Ga5La2Pt (#63) | r2SCAN meta-GGA | unit cell volume (Z = 4) 687.0 Å³ | volume per atom 21.47 Å³
CdIn2SiO6 (R3) | WC | unit cell volume (hexagonal axes) 343.7 Å³ | number of atoms in the cell 30
CdZnTe2 (P-4m2) | Stillinger-Weber (force field) | unit cell volume 124.2 Å³ | number of formula units Z 1
Lu2TaNbO8 (P2) | r2SCAN+D3(BJ) | unit cell volume 140.4 Å³ | number of formula units Z 1
BaHfO6RuSr (#216) | GGA-PBE | unit cell volume 543.8 Å³ | number of formula units Z 4
C2SiZr (#186) | GGA-PBE | unit cell volume 107.9 Å³ | number of atoms in the cell 8
chalcopyrite CuInS2 (I-42d) | B3LYP | unit cell volume 362.2 Å³ | number of atoms in the cell 16
AuPd3 (#139) | EAM (force field) | unit cell volume (8 atoms) 122.2 Å³
MoTc3Zr2 (#194) | r2SCAN meta-GGA | unit cell volume (12 atoms) 208.1 Å³
Cs2K4PdPt3Rb2Te8 (#1) | MACE-MPA-0 (machine-learned potential) | unit cell volume 725.1 Å³ | number of atoms in the cell 20 | volume per atom 36.26 Å³
TaNb3Se8 (Pm) | r2SCAN+rVV10 | unit cell volume 269.0 Å³ | number of atoms in the cell 12 | volume per atom 22.42 Å³
ZnPb (Pm-3m) | MACE-MPA-0 (machine-learned potential) | unit cell volume 48.78 Å³ | number of formula units Z 1 | volume per atom 24.39 Å³
GaN2Sc (#227) | GGA-PBEsol | unit cell volume (64 atoms) 660.0 Å³
Al5As8Ga3 (#1) | r2SCAN meta-GGA | unit cell volume 365.3 Å³ | number of formula units Z 1
In2RhY (#63) | r2SCAN meta-GGA | unit cell volume 346.6 Å³ | number of formula units Z 4
AlNZr6 (#148) | r2SCAN+D3(BJ) | unit cell volume (hexagonal axes) 472.6 Å³ | number of atoms in the cell 24